First-principles data

1. La8GaSb5 (I-4): r2SCAN+rVV10 energy above the convex hull 8 meV atom⁻¹, energy of cohesion 4.84 eV/atom, density of states at the Fermi level 1.06 per eV per atom, unrenormalized Sommerfeld coefficient γ_0 34.9 mJ/(mol K²), theoretical density 6.62 g cm⁻³, energy of formation including the spin-orbit interaction -1.213 eV/atom
2. Ba4In2N (I41/amd): r2SCAN meta-GGA energy above the convex hull 21 meV atom⁻¹, energy of cohesion 3.11 eV/atom, density of states at the Fermi level 0.55 per eV per atom, unrenormalized Sommerfeld coefficient γ_0 9.17 mJ/(mol K²), theoretical density 5.43 g cm⁻³
3. Y3CuAl3Sn2 (P-62m): r2SCAN meta-GGA energy above the convex hull 30 meV atom⁻¹, energy of cohesion 4.35 eV/atom, density of states at the Fermi level 0.37 per eV per atom, unrenormalized Sommerfeld coefficient γ_0 7.92 mJ/(mol K²), theoretical density 5.49 g cm⁻³, energy of formation including the spin-orbit interaction -0.621 eV/atom
4. TaMo5 (Cmmm): r2SCAN meta-GGA energy above the convex hull 6 meV atom⁻¹, energy of cohesion 6.11 eV/atom, density of states at the Fermi level 0.46 per eV per atom, unrenormalized Sommerfeld coefficient γ_0 6.54 mJ/(mol K²), theoretical density 11.45 g cm⁻³, energy of formation including the spin-orbit interaction -0.092 eV/atom
5. Ca6In5 (Immm): r2SCAN meta-GGA energy above the convex hull 37 meV atom⁻¹, energy of cohesion 2.74 eV/atom, density of states at the Fermi level 0.52 per eV per atom, unrenormalized Sommerfeld coefficient γ_0 13.5 mJ/(mol K²), theoretical density 4.03 g cm⁻³
6. PrRe2 (P63/mmc): r2SCAN meta-GGA (remark: 4f levels left out) energy above the convex hull 86 meV atom⁻¹, density of states at the Fermi level 0.75 per eV per atom, unrenormalized Sommerfeld coefficient γ_0 5.28 mJ/(mol K²), theoretical density 14.45 g cm⁻³, energy of formation including the spin-orbit interaction 0.067 eV/atom
7. SrCu2Ge2 (I4/mmm): r2SCAN meta-GGA energy above the convex hull 0.0 meV atom⁻¹, energy of cohesion 3.87 eV/atom, density of states at the Fermi level 0.31 per eV per atom, unrenormalized Sommerfeld coefficient γ_0 3.60 mJ/(mol K²), theoretical density 6.49 g cm⁻³
8. Ba2Au6ZnBi (C2/m): r2SCAN meta-GGA energy above the convex hull 121 meV atom⁻¹, energy of cohesion 3.34 eV/atom, density of states at the Fermi level 0.32 per eV per atom, unrenormalized Sommerfeld coefficient γ_0 7.6 mJ/(mol K²), theoretical density 10.95 g cm⁻³, energy of formation including the spin-orbit interaction -0.485 eV/atom
9. Sc2RuGa2 (C2/m): r2SCAN meta-GGA energy above the convex hull 84 meV atom⁻¹, energy of cohesion 4.63 eV/atom, density of states at the Fermi level 0.39 per eV per atom, unrenormalized Sommerfeld coefficient γ_0 4.65 mJ/(mol K²), theoretical density 6.07 g cm⁻³
10. Nb4MoGe3 (I4/mcm): r2SCAN meta-GGA energy above the convex hull 0.0 meV atom⁻¹, energy of cohesion 5.86 eV/atom, density of states at the Fermi level 0.60 per eV per atom, unrenormalized Sommerfeld coefficient γ_0 11.28 mJ/(mol K²), theoretical density 8.73 g cm⁻³
11. Ag8Ga (I4/mmm): r2SCAN meta-GGA energy above the convex hull 14 meV atom⁻¹, energy of cohesion 2.86 eV/atom, density of states at the Fermi level 0.26 per eV per atom, unrenormalized Sommerfeld coefficient γ_0 5.58 mJ/(mol K²), theoretical density 10.04 g cm⁻³
12. Ba3Co2Sn7 (Cmmm): r2SCAN meta-GGA energy above the convex hull 169 meV atom⁻¹, energy of cohesion 3.55 eV/atom, density of states at the Fermi level 0.59 per eV per atom, unrenormalized Sommerfeld coefficient γ_0 16.7 mJ/(mol K²), theoretical density 6.73 g cm⁻³, energy of formation including the spin-orbit interaction -0.354 eV/atom
13. La2Rh4GeSi3 (P-4m2): r2SCAN meta-GGA energy above the convex hull 43 meV atom⁻¹, energy of cohesion 5.80 eV/atom, density of states at the Fermi level 0.55 per eV per atom, unrenormalized Sommerfeld coefficient γ_0 13.1 mJ/(mol K²), theoretical density 7.90 g cm⁻³
14. Ni3Sn-type La3Al (P63/mmc): r2SCAN meta-GGA energy above the convex hull 0.0 meV atom⁻¹, energy of cohesion 4.11 eV/atom, density of states at the Fermi level 1.15 per eV per atom, unrenormalized Sommerfeld coefficient γ_0 10.80 mJ/(mol K²), theoretical density 5.95 g cm⁻³ [measured: density 5.971 g/cm³ (hexagonal, X-ray density)]
15. FeRh5In4 (P4/mmm): r2SCAN meta-GGA energy above the convex hull 5 meV atom⁻¹, energy of cohesion 4.60 eV/atom, density of states at the Fermi level 0.35 per eV per atom, unrenormalized Sommerfeld coefficient γ_0 8.2 mJ/(mol K²), theoretical density 10.79 g cm⁻³
16. LaAgAl2 (Cmcm): r2SCAN meta-GGA energy above the convex hull 38 meV atom⁻¹, energy of cohesion 3.92 eV/atom, density of states at the Fermi level 0.61 per eV per atom, unrenormalized Sommerfeld coefficient γ_0 5.72 mJ/(mol K²), theoretical density 5.44 g cm⁻³
17. Sr2MgRh2 (Immm): r2SCAN meta-GGA energy above the convex hull 9 meV atom⁻¹, energy of cohesion 3.55 eV/atom, density of states at the Fermi level 0.40 per eV per atom, unrenormalized Sommerfeld coefficient γ_0 4.75 mJ/(mol K²), theoretical density 5.64 g cm⁻³
18. Sc2AlN (P63/mmc): r2SCAN meta-GGA energy above the convex hull 118 meV atom⁻¹, energy of cohesion 5.35 eV/atom, density of states at the Fermi level 0.54 per eV per atom, unrenormalized Sommerfeld coefficient γ_0 5.08 mJ/(mol K²), theoretical density 3.37 g cm⁻³
19. La2PtCu3Ga4 (P-4m2): r2SCAN meta-GGA energy above the convex hull 33 meV atom⁻¹, energy of cohesion 4.28 eV/atom, density of states at the Fermi level 0.60 per eV per atom, unrenormalized Sommerfeld coefficient γ_0 14.1 mJ/(mol K²), theoretical density 8.41 g cm⁻³, energy of formation including the spin-orbit interaction -0.615 eV/atom
20. CaMg2Ga2 (C2/m): r2SCAN meta-GGA energy above the convex hull 51 meV atom⁻¹, energy of cohesion 2.55 eV/atom, density of states at the Fermi level 0.39 per eV per atom, unrenormalized Sommerfeld coefficient γ_0 4.60 mJ/(mol K²), theoretical density 3.24 g cm⁻³
21. ScIr3B2 (P6/mmm): r2SCAN meta-GGA energy above the convex hull 57 meV atom⁻¹, energy of cohesion 6.98 eV/atom, density of states at the Fermi level 0.15 per eV per atom, unrenormalized Sommerfeld coefficient γ_0 2.10 mJ/(mol K²), theoretical density 13.85 g cm⁻³, energy of formation including the spin-orbit interaction -0.667 eV/atom
22. YbRhIn2 (Cmcm): r2SCAN meta-GGA energy above the convex hull 0.0 meV atom⁻¹, energy of cohesion 3.74 eV/atom, density of states at the Fermi level 0.75 per eV per atom, unrenormalized Sommerfeld coefficient γ_0 7.08 mJ/(mol K²), theoretical density 9.67 g cm⁻³, energy of formation including the spin-orbit interaction -0.683 eV/atom
23. Au4InGa2 (R-3m): r2SCAN meta-GGA energy above the convex hull 71 meV atom⁻¹, energy of cohesion 3.25 eV/atom, density of states at the Fermi level 0.33 per eV per atom, unrenormalized Sommerfeld coefficient γ_0 5.46 mJ/(mol K²), theoretical density 12.1 g cm⁻³, energy of formation including the spin-orbit interaction -0.150 eV/atom
24. K4LaNb5O15 (C2/m): r2SCAN meta-GGA energy above the convex hull 0.0 meV atom⁻¹, energy of cohesion 6.18 eV/atom, density of states at the Fermi level 0.17 per eV per atom, unrenormalized Sommerfeld coefficient γ_0 10.0 mJ/(mol K²), theoretical density 5.15 g cm⁻³